VNi15Sn4 (P4/mmm) was studied in r²SCAN, where its net magnetic moment equals 0.00 μB/formula unit. Within r2SCAN+rVV10, CoAl2Se4 (P21/m) is found to have a total magnetic moment per formula unit of 0.00 μB. Pa$_{2}$C$_{2}$S (No. 15) was studied in r²SCAN, where its total magnetization equals 0.00 μB per formula unit. Within r2SCAN+rVV10, KH3C2O6 (R-3) is found to have a total magnetization of 0.00 μB per formula unit. Mg$_{2}$ZrCu (No. 99) was studied in r²SCAN, where its total magnetic moment equals 0.82 μB/formula unit. Within r²SCAN, Li$_{2}$LuIr (No. 216) is found to have a magnetic moment of 0.00 μB per formula unit. Within r²SCAN, Tb(SeO$_{3}$)F (No. 11) (remark: 4f moments left out) is found to have a total spin moment of 0.00 μB per formula unit. Within r2SCANh, ZnMo$_{3}$Te$_{4}$ (No. 1) is found to have a total magnetic moment per formula unit of 0.00 μB. Cs$_{2}$Pt$_{3}$Ge$_{4}$ (No. 72) was studied in r2SCAN+rVV10, where its net magnetic moment equals 0.00 μB per formula unit. KCuMnS$_{2}$ (No. 119) was studied in PBE, where its total spin moment equals 0.00 μB/formula unit. Within HSE06, CdCoAl$_{4}$O$_{8}$ (No. 216) (remark: another spin order may be lower) is found to have a magnetic moment per formula unit of 3.00 μB. Within r2SCAN+rVV10, Sc2SeS2 (Fddd) is found to have a total spin moment of 0.00 μB per formula unit. Within r2SCAN-L, Ru2NbGe (I4/mmm) is found to have a magnetic moment of 0.00 μB/formula unit. Within HSE06, AgSiBO$_{4}$ (No. 161) is found to have a total magnetization of 0.00 μB per formula unit. Within r²SCAN, U$_{4}$Ru$_{7}$As$_{6}$ (No. 229) is found to have a total magnetic moment of 0.00 μB/formula unit. Within r2SCAN+rVV10, Ge$_{4}$TeSe$_{3}$ (No. 160) is found to have a magnetic moment per formula unit of 0.00 μB. CoCu2 (C2/m) was studied in r²SCAN (remark: another spin order may be lower), where its total spin moment equals 1.72 μB per formula unit. Co2MnFe2HfO8 (C2/m) was studied in r2SCAN+U, where its total magnetic moment equals 9.00 μB/formula unit. Within vdW-DF-cx, Sc$_{4}$CoCu$_{3}$ (No. 123) is found to have a magnetic moment of 0.21 μB per formula unit. HgMnSSe (No. 8) was studied in TASK (remark: not the ground state), where its total magnetic moment per formula unit equals 5.00 μB. Within r²SCAN, K$_{2}$PuHfS$_{4}$ (No. 10) is found to have a net moment of 0.00 μB/formula unit. PtNi$_{2}$CuCo$_{4}$ (No. 99) was studied in PBEsol (remark: another spin order may be lower), where its magnetic moment equals 8.37 μB/formula unit. FeGaB (No. 13) was studied in r²SCAN (remark: the magnetic order is undecided), where its magnetic moment equals 1.9 μB/formula unit. Within r²SCAN, Rh$_{2}$Ni$_{3}$ (No. 166) is found to have a net magnetic moment of 3.98 μB per formula unit.